When $\mathrm{Cl_{i}}$ in Ag$_3$Sn$_2$Ge$_3$P$_6$ (I$\bar{4}$3m, No. 217) is calculated with a hydrogen-like model (on r2SCAN's band mass) (remark: a hydrogen-like estimate), the position of the defect's donor level below E$_{CBM}$ is 0.01 eV and the depth ΔE of the deepest defect level from the closer of E$_c$ and E$_v$ is 0.01 eV.
When interstitial Ag in HgCdSe2 (P-4m2) is calculated with a hydrogen-like model (on r2SCAN+rVV10's band mass) (remark: a hydrogen-like estimate), the position of the defect's donor level below E$_{CBM}$ is 0.00 eV and the depth ΔE of the deepest defect level from the closer of E$_c$ and E$_v$ is 0.00 eV.
We ran r2SCAN, against HSE06's band edges on $\mathrm{C_{i}}$ in CaBi$_2$O$_6$ (P$\bar{3}$1m, No. 162) and found that its position of the defect's donor level below E$_{CBM}$ is 0.47 eV.
When $\mathrm{I_{i}}$ in Zn$_2$SiO$_4$ phase IV is calculated with r2SCAN, against HSE06's band edges, the position of the defect's donor level below E$_{CBM}$ is 1.51 eV and the depth ΔE of the deepest defect level from the closer of E$_c$ and E$_v$ is 1.51 eV.
We ran r2SCAN, against HSE06's band edges on $\mathrm{Zn_{i}}$ in orthorhombic BiTaO$_4$ and found that its position of the defect's donor level below E$_{CBM}$ is 1.14 eV and its depth ΔE of the deepest defect level from the closer of E$_c$ and E$_v$ is 1.14 eV.
When interstitial Ag in Bi2O2S (Pnnm) is calculated with a hydrogen-like model (on r2SCAN's band mass) (remark: a hydrogen-like estimate), the position of the defect's donor level below E$_{CBM}$ is 0.00 eV.